First-principles data

CeSe2Cl2 (C2/m) by r2SCAN+rVV10 shifted to the HSE06 gap -> calculated optical absorption onset relative to E$_{g}$ 0.16 eV, photon energy at which the direct absorption coefficient reaches 10 μm⁻¹ 1.61 eV, α at 589 nm (direct transitions only) 27 per μm, limiting efficiency of a 0.5-micrometre-thick solar cell based on the direct absorption spectrum 28.5 %
gallium(III) phosphide (GaP) by r2SCAN+rVV10 -> cell length a 5.437 angstrom; vs measured: a = 5.45 Å (300 K)
2-manganese tetraphosphide, -1% (010) biaxial strain by MACE-MPA-0+D3(BJ) (machine-learned potential) -> lowest q = 0 optical phonon frequency ν$_{opt}$ (minus sign if imaginary) 101.8 cm^-1
TlCsB$_{2}$I$_{8}$ (R$\bar{3}$) by r2SCAN+rVV10 -> NN B–I separation 2.24 angstrom, NN Tl–I separation 3.49 angstrom, NN Cs–I separation 3.92 angstrom
ScSmGe (I4/mmm) by DFT-r2SCAN -> main component V$_{zz}$ of the EFG tensor at Sc -1.17 ×10²¹ V/m², electric field gradient asymmetry η at the scandium nucleus 0.69, size of the Sc NMR quadrupolar coupling C$_{Q}$ 6.25 MHz, Sc NQR frequency ν$_{NQR}$ (highest line) 1.27 MHz, main component V$_{zz}$ of the EFG tensor at Ge -0.87 ×10²¹ V/m², electric field gradient asymmetry η at the germanium nucleus 0.00
AlInP$_{2}$ (I$\bar{4}$2d) by LDA (VWN) -> calculated E$_{gap}$ 1.57 eV; vs measured: Al0.5In0.5P (alloy, F-43m): smallest direct gap = 2.61 eV (film, 6e+17 carriers per cm³, p-type cladding layer in laser structure, photoreflectance)
Ag$_{2}$KCl$_{3}$ (P$\bar{3}$m1) by r2SCAN+rVV10 -> incompressibility 40 GPa
Al$_{2}$Co (Fddd) by MACE-MPA-0 (machine-learned potential) -> lowest q = 0 optical phonon frequency ν$_{opt}$ (minus sign if imaginary) 93.12 cm^-1
AuAgP$_{3}$ (C2/m), (010) face, terminated by a half layer of Ag over 2 P by DFT-r2SCAN -> surface energy σ 0.69 J/m²
HfAg$_{2}$F$_{7}$ (C2/c) by r2SCAN and HSE06 -> static k value 15.1
Sr2LaWO6 (C2/m, #12), under biaxial strain of +1% in the (001) plane by DFT-r2SCAN -> density of states within about 0.2 eV of the Fermi energy 0.446 states/eV per atom, elastic strain energy 1.319 meV per atom, average of the two in-plane principal stresses (tension taken as positive) 1.516 GPa
Sr2AgAu4Ge3 (P-4m2) by DFT-r2SCAN -> main component V$_{zz}$ of the EFG tensor at Sr 0.81 ×10²¹ V/m², electric field gradient asymmetry η at the strontium nucleus 0.88, size of the Sr NMR quadrupolar coupling C$_{Q}$ 5.99 MHz, Sr NQR frequency ν$_{NQR}$ (highest line) 0.933 MHz, main component V$_{zz}$ of the EFG tensor at Ag 6.31 ×10²¹ V/m², electric field gradient asymmetry η at the silver nucleus 0.00